Simulation summary

| compound | space group | system | functional | result |
|---|---|---|---|---|
| BaCl₆Na₂Pb | R3 | - | r2SCAN + SOC | valence spin splitting 16 meV; conduction spin splitting 44 meV; conduction spin splitting coefficient α 0.28 eV Å |
| IrPt₇ | Fm3̄m | - | DFT-r2SCAN | volume 15.1 Å³ per atom |
| BrO₂SrTl | P2₁/m | - | r2SCAN+rVV10 | nearest neighbours (Tl–O) 2.03 Å; nearest neighbours (Sr–O) 2.45 Å; nearest neighbours (Tl–Br) 2.91 Å |
| AgGaSeTe | Cc | - | r2SCAN+rVV10 | rms displacement along one axis at 298 K (Ag) 0.181 Å; rms displacement along one axis at 298 K (Ga) 0.123 Å; rms displacement along one axis at 298 K (Te) 0.130 Å; rms displacement along one axis at 298 K (Se) 0.128 Å |
| Mn₂O₆Rh | P4₂/mnm | - | r2SCAN+U | largest atomic moment 2.54 μB; magnetisation 0.00 T; lead of parallel spins over the best other order -16 meV per magnetic atom |
| CoSn2O5 | Cmcm | - | r2SCAN+U and PBEsol+U | strongest infrared line 392 cm-1; strongest infrared line's intensity 1109 km/mol; total infrared intensity 5184 km/mol; highest polar longitudinal frequency 734 cm-1 |
| Zn₀.₁₂₅Ni₀.₈₇₅O | Fm3̄m | random alloy | r2SCAN+U | formation energy -1.28 eV per atom |
| CuInAl3GaO8 | R3m | - | DFT-HSE06 | theoretical band gap 1.45 eV |
| N₂SbSe₂ | C2/m | - | r2SCAN+rVV10 | interband ε2 (0.5 eV) 0.00; interband ε2 (0.75 eV) 0.00; interband ε2 (1 eV) 0.01; interband ε2 (1.25 eV) 0.68; interband ε2 (1.5 eV) 0.92; interband ε2 (2 eV) 3.2 |
| CaFe₂Ir₂Si₄Sr | C222 | - | DFT-PBEsol | bulk modulus 121 GPa |
| GeLuRbS₃ | P2₁/m | - | DFT-HSE06 | theoretical band gap 1.76 eV |
| Cu₂O₅S₂Sc₂Sr₃ | I4/mmm | - | DFT-r2SCAN | formation energy -2.66 eV per atom |
| AgMgPt | C2/m | - | DFT-r2SCAN | field gradient Vzz (Mg) -0.61 ×10²¹ V/m²; field gradient's asymmetry (Mg) 0.37; quadrupole coupling size (Mg) 2.93 MHz; highest NQR line (Mg) 0.857 MHz; field gradient Vzz (Ag) -2.05 ×10²¹ V/m² |
| Ge₂NSc₄ | I4/mmm | - | DFT-r2SCAN | wavelength (dip in reflectance) 410 nm; reflectance (dip in reflectance) 36 % |
| TiNi4Ir | C2/m | - | DFT-r2SCAN | field gradient Vzz (Ti) -1.56 ×10²¹ V/m²; field gradient's asymmetry (Ti) 0.44; quadrupole coupling size (Ti) 9.30 MHz; highest NQR line (Ti) 1.95 MHz |
| CdHgTe₂ | Pmn2₁ | - | r2SCAN+rVV10 | bulk over shear modulus 3.30; longitudinal sound speed 2.96 km/s; transverse sound speed 1.38 km/s; mean sound speed 1.55 km/s; Debye temperature 142 K; minimum lattice thermal conductivity 0.30 W/(m K) |